{"compound": "BaGa4Se7", "space_group": "Pc", "method": "optB86b-vdW", "ΔE_f [eV atom⁻¹]": -0.87}
{"compound": "TlC3H2Se", "space_group": "P-1", "method": "r2SCAN", "hull distance [meV/atom]": 188, "E_coh per atom [eV atom⁻¹]": 4.60, "theoretical density [g/cc]": 4.84, "formation energy with SOC [eV atom⁻¹]": 0.007}